Simulation summary

* Ir6Sn5B2 (space group P-62m): r²SCAN compressive thermal stress along a per unit temperature rise in a fixed cell at 300 K 5.2 MPa/K, thermal pressure coefficient along the b axis at 300 K 5.2 MPa/K, c-axis thermal pressure coefficient at 300 K 4.0 MPa/K
* CrB-type VB: r²SCAN compressive thermal stress along a per unit temperature rise in a fixed cell at 300 K 4.4 MPa/K, thermal pressure coefficient along the b axis at 300 K 4.4 MPa/K, c-axis thermal pressure coefficient at 300 K 4.1 MPa/K